Calculated properties

BiPdTeO6 (P-31c) | DFT (r2SCAN) (remark: In frozen waves, with the same functional and other k-points, the mode nearest to the one at 182 cm⁻¹ lies at 170, so that frequency is doubtful; In frozen waves, with the same functional and other k-points, the mode nearest to the one at 382 cm⁻¹ lies at 358, so that frequency is doubtful) | B 137 GPa
Ni2TeS2 (P-3) | r²SCAN+rVV10 | volume 17.2 Å^3/atom
Ba10LaBi9O30 (P-1) | r²SCAN shifted to the HSE06 gap | calculated absorption onset energy minus bandgap 0.39 eV | threshold energy for direct absorption of 10 per micrometer 1.67 eV | direct optical absorption coefficient α at λ = 589 nm 28 per μm | ideal solar cell efficiency η (thickness L = 0.5 μm, direct absorption) 21.4 %
fergusonite lutetium niobate (C2/c), magnesium substitutional on lutetium (Mg_Lu) | DD-RSH-CAM | (+3/+2) defect level above the top of the valence band 1.06 eV | (+3/+2) defect level below the bottom of the conduction band 5.24 eV
orthorhombic caesium sulfate | vdW-DF2 | calculated smallest direct gap 4.86 eV
Gd2ZnO4 (C2/m) | DFT (r2SCAN) | net magnetic moment μ 0.00 μB per atom
Pb2MnF11 (Ibam) | DFT (r2SCAN) | maximum sphere-projected spin moment 3.19 μB
MgPd6Pt5 (Cmmm) | DFT (r2SCAN) | n(Pd 4d) per atom summed over filled states 9.3 | occupied Pd 4d band center relative to the Fermi level -2.74 eV | n(Pt 5d) per atom summed over filled states 9.0 | occupied Pt 5d band center relative to the Fermi level -2.98 eV
film of K2Te(111) [Fm-3m] on MgBe2N2(0001) [P-3m1] | r²SCAN+rVV10 with HSE06 band edges | Ev(film) - Ev(substrate) 0.349 eV | Ec(film) - Ec(substrate) -2.30 eV
ErMgSn (I4/mmm) | DFT (r2SCAN) | intrinsic resistivity at 300 K 24.0 uOhm cm
KInGe2O6 (C2/c) | DFT (r2SCAN) | static dielectric constant ε0 7.9
Cs3Sc3SnS8 (R-3m) | r²SCAN+rVV10 shifted to the HSE06 gap | long-wavelength index of refraction 2.32 | ε∞ 5.38 | real part of the complex refractive index at 589 nm 2.44 | static electronic birefringence 0.173 | birefringence (λ = 589 nm) 0.194 | threshold energy for direct absorption of 1 per micrometer 1.50 eV
Ta2Te (P4/nmm) | r²SCAN+rVV10 | real part of the dielectric function at 633 nm 7.3 | ε″(633 nm) 24
MnFe2ZnC (P4/mmm) | DFT (r2SCAN) | manganese 3d density of states at the Fermi energy per eV per manganese atom 0.39 | iron 3d density of states at the Fermi energy per eV per iron atom 0.79 | zinc 3d density of states at the Fermi energy per eV per zinc atom 0.009 | carbon 2p density of states at the Fermi energy per eV per carbon atom 0.16
La4AgAuSi4 (Cm) | hybrid DFT (HSE06) (remark: doubtful: it includes the strain energy of another functional's geometry) | mixing enthalpy with respect to C2/m La2AgSi2 and C2/m La2AuSi2 2.383 meV atom⁻¹
C6H6IN (P3_2) | r²SCAN+rVV10 | stiffness matrix element C11 20.6 GPa | stiffness matrix element C12 8.1 GPa | stiffness matrix element C13 8.1 GPa | stiffness matrix element C33 13.5 GPa | stiffness matrix element C44 5.8 GPa | stiffness matrix element C14 -2.7 GPa